{"compound": "MnSiAl2", "space_group": "I4/mmm", "method": "HSE06", "density of states within about 0.2 eV of the Fermi energy [states/eV per atom]": 0.285, "spin polarisation in the vicinity of the Fermi level [%]": 11.75, "maximum site-projected spin moment [μ_B]": 3.905}
{"compound": "Ba3Fe2PtO9", "space_group": "P63mc", "system": "at 300 K", "method": "r2SCAN+U", "κ_ph [W/(m·K)]": 2.4, "κ_L (isotopically pure) [W/(m·K)]": 2.5, "phonon thermal conductivity for a grain size of 100 nm [W/(m·K)]": 2.0, "phonon thermal diffusivity D_ph [mm²/s]": 0.94, "volumetric heat capacity at constant volume [MJ/(m³ K)]": 2.61, "heat-capacity-weighted anharmonic linewidth-to-frequency ratio in percent": 3.2}